Calculated properties

1. SiN0.562 glass (2.630 g/cm3): r²SCAN+rVV10 (remark: a learned potential made the glass) Young's modulus 170.484 GPa, mean coordination 3.627, mean bond length 2.001 Å, formation energy -0.519 eV/atom, pressure -1.645 GPa
2. B:H glass (76 at.% B and 24 at.% H, 2.115 g/cm3): r²SCAN+rVV10 (remark: a learned potential made the glass) Young's modulus 248 GPa, mean coordination 6.15, mean bond length 1.765 Å, formation energy 0.132 eV/atom, pressure 11 GPa